[AK13] In1 Lu7 O12 (space group Pm): calculated direct band gap = 3.215 eV
[B3PW91] Al4 B1 N1 P4 (space group R3m): calculated direct band gap = 1.728 eV
[PBEsol+D3(BJ)] C8H12N4 (space group P-1), at 2 GPa: calculated direct band gap = 2.896 eV
[HSE06 hybrid DFT] Al3 Ga1 O4 (space group C2), +2% biaxial strain in the (001) plane: calculated direct band gap = 3.790 eV, median energy of optical transitions = 8.179 eV, strain energy = 9.501 meV atom⁻¹, mean biaxial stress (tension positive) = 5.884 GPa
[HISS+SOC] I1 La1 N2 Th1 (space group P2_1/m), at 1 GPa: calculated direct band gap = 3.549 eV
[HSE06 hybrid DFT] C4 N8 Si1 Sn1 (space group P-43m): calculated direct band gap = 5.232 eV
[HSE06 hybrid DFT] I6 In1 K2 Sc1 (space group R3): calculated direct band gap = 2.996 eV, hole effective mass (harmonic mean over directions) = 1.281 m_0
[HSE06+D3] Cl6 I1 Sb1 (space group P-42_1m): calculated direct band gap = 1.444 eV
[HSE06 hybrid DFT] Be1 Cd1 Hg4 Te8 Zn2 (space group Cm), at 1 GPa: calculated direct band gap = 0.836 eV
[AM05] Cd1 Sc2 Se4 (space group P-42m): calculated direct band gap = 1.834 eV
[DD-r2SCANH] GaAl2P3 (space group I-4m2), +2% biaxial strain in the (001) plane, other dimensions held: calculated direct band gap = 2.562 eV
[evGW0@r2SCAN] S2 Se4 Sn1 Zr2 (space group P3m1), on the lattice of Zr2TiS2Se4: calculated direct band gap = 1.799 eV
[r2SCAN meta-GGA] Hg3 Se4 Sn1 (space group I-42m), -1% uniaxial strain along [100]: calculated direct band gap = 1.169 eV
[GW (G0W0 from PBE)] delafossite CuInO2 (space group R-3m): calculated direct band gap = 1.887 eV
[WC] cassiterite (SnO2), -3% biaxial strain in the (100) plane: calculated direct band gap = 1.034 eV [experiment: SnO2 (P42/mnm): band gap = 3.6 eV (n-type)]
[HSE06 hybrid DFT] Ge3 Se5 Sn3 Te1 (space group P4mm), +1.6% biaxial strain in the (001) plane, other dimensions held: calculated direct band gap = 0.625 eV, strain energy = 5.240 meV atom⁻¹, mean biaxial stress (tension positive) = 2.046 GPa